Computed values

BaFCl (P4/nmm, No. 129) by PET-OMat-S+D3(BJ) (machine-learned potential) -> volume of the conventional unit cell (6 atoms) 141.6 Å³, volume per atom 23.60 Å³
Co2TiGe (I4/mmm, No. 139) by SOGGA11 -> cell volume (8 atoms) 104.5 Å³
Hf2Ge (I4/mcm, No. 140) by GGA-PBE -> unit cell volume 233.1 Å³, number of atoms in the cell 12
AlAu2EuSi (P4/nmm, No. 129) by r²SCAN -> unit cell volume 198.1 Å³, number of formula units Z 2
SC16 GaAs by Tersoff (force field) -> cell volume 333.9 Å³, number of atoms in the cell 16
Cu3Mn6TbLi2 (Ama2, No. 40) by GGA-PBE -> unit-cell volume (48 atoms) 727.7 Å³, volume per atom 15.16 Å³
B-Ta2O5 by MACE-MPA-0 (machine-learned potential) -> unit-cell volume 346.3 Å³, number of formula units Z 4, volume per atom 12.37 Å³
IrHfSi (Pnma, No. 62) by MACE-MPA-0 (machine-learned potential) -> unit cell volume 191.3 Å³, number of atoms in the cell 12
Mn2CSb (P63/mmc) by OFR2 -> conventional cell volume (8 atoms) 106.0 Å³
SnIn2S5 (P-1, No. 2) by r²SCAN+rVV10 -> unit cell volume 742.7 Å³, number of atoms in the cell 32, volume per atom 23.21 Å³
Ti2IrB2 (Cmmm) by r²SCAN -> conventional cell volume 110.3 Å³, number of atoms in the cell 10, volume per atom 11.03 Å³
SiSn (Pm-3m) by PET-OMat-S (machine-learned potential) -> unit-cell volume 43.05 Å³, number of formula units Z 1, volume per atom 21.52 Å³
Nb2Ti4CN (P-3m1, No. 164) by r²SCAN -> unit-cell volume (Z = 1) 113.2 Å³, volume per atom 14.15 Å³
Co6FePt (Fm-3m, No. 225) by EAM (force field) -> unit cell volume 364.6 Å³, number of formula units Z 4
ScBiAlGaO6 (R3) by MACE-MPA-0 (machine-learned potential) -> conventional cell volume (hexagonal axes) 339.4 Å³, number of atoms in the cell 30, volume per atom 11.31 Å³
AgRbF3 (Pm-3m, No. 221) by r²SCAN -> volume of the unit cell (5 atoms) 82.30 Å³, volume per atom 16.46 Å³
PbZnCu2Se4 (Fmm2, No. 42) by GGA-PBEsol -> volume of the unit cell (32 atoms) 749.4 Å³
MgCaSiO4 olivine by r²SCAN -> cell volume (Z = 4) 338.8 Å³
AlBN2 (Pmn2_1, No. 31) by GGA-PBEsol -> unit cell volume (8 atoms) 63.99 Å³, volume per atom 7.998 Å³
weissbergite (TlSbS2) (P-1) by HSE06+D3 -> volume of the conventional unit cell 406.6 Å³, number of formula units Z 4, volume per atom 25.41 Å³
CoNi2Si (F-43m, No. 216) by HSE -> cell volume V 164.5 Å³, number of atoms in the cell 16
orthorhombic RuB2 by PET-OMat-S (machine-learned potential) -> volume of the unit cell (Z = 2) 54.00 Å³, volume per atom 9.000 Å³
Ba2LaTaO6 (R-3) by HSE -> unit cell volume (hexagonal axes, Z = 3) 483.1 Å³, volume per atom 16.10 Å³
Y4TiAl5 (P4/mmm) by r²SCAN+rVV10 -> unit cell volume (Z = 1) 217.5 Å³
Hf2SrBaO6 (P4/mmm, No. 123) by CHGNet 0.3.0 (machine-learned potential) -> conventional cell volume 145.5 Å³, number of formula units Z 1
Ru8Co (C2/m, No. 12) by r²SCAN -> unit cell volume (18 atoms) 238.3 Å³, volume per atom 13.24 Å³
CdHgBr3 (C2/m, No. 12) by r²SCAN+rVV10 -> volume of the unit cell (20 atoms) 583.4 Å³
Ca2O5I (C2, No. 5) by GGA-PBEsol -> unit cell volume 251.8 Å³, number of formula units Z 2, volume per atom 15.74 Å³
Cu9Mg2Y (P6_3/mmc, No. 194) by r²SCAN -> cell volume 341.5 Å³, number of atoms in the cell 24
Cu (Fm-3m, No. 225) by DFT-LDA -> conventional cell volume (4 atoms) 43.82 Å³
AgCu (R-3m) by PET-OMAD-S (machine-learned potential) -> conventional cell volume (hexagonal axes) 85.04 Å³, number of formula units Z 3
Pd3Sc2Mg (P4/mmm, No. 123) by MACE-MPA-0 (machine-learned potential) -> unit cell volume 105.2 Å³, number of formula units Z 1